When Sn2SeI2 in R-3m is calculated with rev-vdW-DF2, the theoretical band gap is 0.67 eV.
We ran DFT-HSE06 on CsAlF4 in P4/mmm and found that its theoretical band gap is 9.48 eV.
We ran DFT-HSE06 on LuHBr$_2$ in R3m and found that its theoretical band gap is 4.64 eV.
When KAgSc$_2$O$_4$ in P-3m1 is calculated with an optimally tuned hybrid with spin-orbit coupling, the theoretical band gap is 4.95 eV.
We ran DFT-HSE06 on CuBSeS in Pna2$_1$ and found that its theoretical band gap is 2.86 eV.
Experimentally, AgGaTe2 (I-42d) has a band gap of 1.32 eV (chalcopyrite, direct). We ran LAK on AgGaTe2 in I-42d and found that its theoretical band gap is 0.97 eV.
We ran DD-r2SCANH with spin-orbit coupling on RbAl(SeO$_4$)$_2$ in P-3m1 and found that its theoretical band gap is 7.98 eV.
We ran DFT-PBE on CdAu$_2$I$_4$ in I4$_1$/a and found that its theoretical band gap is 3.25 eV.